[DFT-r2SCAN] Ba2 Hf7 O16 [R-3], for T = 300 K: phonon frequency below which 50% of the heat is carried = 58 cm-1, phonon frequency below which 90% of the heat is carried = 155 cm-1
[DFT-r2SCAN] Ba3ZnSi2 [P21/c]: single-crystal elastic constant C46 = 1.1 GPa
[DFT-r2SCAN] Lu2Ta2O7Cl2 [C2/m]: Lu 5d electron count per atom (filled states) = 1.2, DOS-weighted average of E − E_VBM over occupied Lu 5d states = -2.55 eV, Lu 4f electron count per atom (filled states) = 14, DOS-weighted average of E − E_VBM over occupied Lu 4f states = -2.35 eV, Ta 5d electron count per atom (filled states) = 2.3, DOS-weighted average of E − E_VBM over occupied Ta 5d states = -4.02 eV
[DFT-r2SCAN] As4 Hf2 Ni3 Pd1 Ti1 [Pm]: Ni–As nearest-neighbor distance = 2.34 Å, Pd–As nearest-neighbor distance = 2.46 Å, Hf–As nearest-neighbor distance = 2.58 Å, Ti–As nearest-neighbor distance = 2.65 Å
[r²SCAN+rVV10 with HSE06 band edges] Ba1 Mg2 P2 [P-3m1], C incorporated on the P sublattice (C_P): zero-phonon line for electron capture in charge state 0 = 0.99 eV, reorganisation energy λ for electron capture by a centre of charge 0 = 0.37 eV, average phonon energy for electron capture in charge state 0 = 32 meV, lower-bound estimate of the Huang–Rhys parameter S for electron trapping in charge state 0 = 11.4, classical barrier height Eb for radiationless electron capture at defect charge 0 = 0.26 eV, emission peak energy for radiative electron capture in charge state 0 = 0.62 eV
[DFT-PBEsol] Ba3Ga4Si2 [C2/m], neutral Si vacancy, 27-atom cell, from the pure elements: defect formation enthalpy ΔHf = 1.91 eV
[DFT-r2SCAN] NbxTi1−xC (x = 0.733) [Fm-3m], randomly mixed alloy: average volume per atom = 11.0 Å3/atom
[DFT-r2SCAN] Hg1 Pt1 [P4/mmm]: plasma energy = 6.97 eV, rms band velocity at the Fermi level = 11.6 ×10⁵ m/s, resistivity–mean free path product (ρλ) = 12.2 ×10⁻¹⁶ Ω m², plasma frequency along the direction where it is lowest = 6.17 eV, largest principal value of ωp = 8.33 eV, ρλ product along the best axis = 8.82 ×10⁻¹⁶ Ω m²
[DFT-HSE06] Sr2CrWO6 [P21/c]: optical dielectric constant = 6.01, refr. index = 2.45, linear birefringence = 0.209, sub-gap reflectivity R = 0.177, electronic polarizability volume = 18.1 Å³ per formula unit
[DFT-r2SCAN] As2 Ga2 K2 O1 [C2/m]: magnitude of e²qQ/h at the Ga site = 8.43 MHz, position of the highest-frequency peak in the gallium NQR spectrum = 4.27 MHz, As-site Vzz = -6.15 ×10²¹ V/m², asymmetry parameter η of the As EFG tensor = 0.80, magnitude of e²qQ/h at the As site = 46.3 MHz, position of the highest-frequency peak in the arsenic NQR spectrum = 25.5 MHz
[HSE06+D3(BJ)] 1T-SnSe2 [P-3m1], -1.5% biaxial strain in the (0001) plane: theoretical minimum direct energy gap = 1.867 eV; vs measured: unstrained SnSe2 (CdI2 type, P-3m1): smallest direct gap 1.62 eV (single crystal, 300 K, forbidden direct transitions, optical absorption edge)
[DFT-r2SCAN] Hg2Zn2O2(SO4)2·H2O [Pbcm]: splitting of the top two valence bands = 0.00 eV
[r²SCAN+rVV10 shifted to the HSE06 gap] H1 Rb3 Te1 [Pm-3m]: n∞ = 1.95, optical dielectric constant = 3.79, refractive index at 589 nm = 2.06, νd = 11, threshold energy for direct absorption of 1 per micrometer = 3.58 eV, theoretical E_onset − Eg = 0.02 eV
[r²SCAN+rVV10] Cu1 In1 Mn2 Se4 [I-42m]: bulk modulus B = 59 GPa
[DFT-HSE06] Bi1 Ca2 Mn1 O6 [Cmc2_1]: theoretical smallest direct band-gap energy Eg,dir = 3.09 eV, theoretical band gap with SOC = 3.01 eV
[DFT-r2SCAN] Ba4 O6 Sn1 [R-3c]: crystal density = 6.36 g/cm^3, energy relative to competing phases = 32 meV per atom, cohesive energy (E_coh) = 5.22 eV atom⁻¹